At the B3LYP level, LuSc2InN4 (P2/m) shows a theoretical bandgap of 2.28 eV.
According to revPBE0, In7As2Sb5 (R3m) (under uniaxial strain of +1.5% in the [11-20] direction) has an energy relative to the unstrained structure of 1.732 meV atom⁻¹ and a uniaxial normal stress (compression negative) of 1.047 GPa.
At the DFT-PBEsol level, Al4Ir5W (P4/mmm) shows an enthalpy of formation of -0.78 eV atom⁻¹.
According to r²SCAN+rVV10, Ru(0001) deposited on SrMoO4(112) has a metal–substrate distance of 1.64 angstrom.
At the DFT-r2SCAN level, NiMgSrH4 (P2_13) (remark: signs depend on the cell's orientation) shows a piezoelectric charge constant (d14) of -5.3 pC/N.
According to DFT-r2SCAN, FeSb2O6 (P-31m) (P-31m configuration, 33% heteroatomic pairs) has a density of states N(E) averaged over approximately EF ± 0.4 eV of 0.110 states/eV per atom, a spin polarization around the Fermi energy of -38.36 %, a largest atomic spin magnetic moment of 4.016 μB and an E − E(P-31m order, 67% unlike pairs) of 45.07 meV atom⁻¹.
According to DFT-HSE06, hexagonal copper monosulfide has a theoretical bandgap of 0.00 eV.
At the DFT-r2SCAN level, SnCoHo (Pnma) shows a maximum sphere-projected spin moment ms without 4f moments of 1.59 μB, an average spin splitting in the highest 1 eV of occupied states of 0.044 eV, an average spin splitting within 1 eV above the conduction band minimum of 0.063 eV and a ΔE (lowest non-altermagnetic order minus lowest altermagnetic order) of 11 meV per magnetic atom.
At the r²SCAN with HSE06 band edges level, Sc-site Al in scandium trifluoride (Pm-3m) shows a ZPL energy for electron capture by the +1 charge state of 6.65 eV, a structural relaxation energy after a defect of charge +1 captures an electron of 2.79 eV, an avg. phonon energy (e⁻ capture at q = +1) of 55 meV, a lower limit on the Huang–Rhys factor for electron capture by a center of charge +1 of 50.6, a classical energy barrier to non-radiative electron capture by the defect in charge state +1 of 1.33 eV and an emission peak energy for radiative electron capture in charge state +1 of 3.86 eV.
At the r²SCAN+U level, V4CrCuO12 (C2) shows a copper site moment of -0.05 μB and a chromium site moment of 2.37 μB.
According to r²SCAN+rVV10, C10H12F2O2S (P21) has a bulk modulus divided by modulus of rigidity of 2.80, a vl of 3.50 km/s, a vt of 1.72 km/s, a Debye velocity of 1.93 km/s, a θD of 275 K and a minimum lattice thermal conductivity of 0.88 W/m-K.
According to r²SCAN+rVV10, a-B0.57Si0.43Ox (remark: a learned potential made the glass) has a harmonic vibrational heat capacity per unit mass at 500 K of 1.09 J/g·K and a harmonic vibrational heat capacity per unit mass at 600 K of 1.18 J/g·K.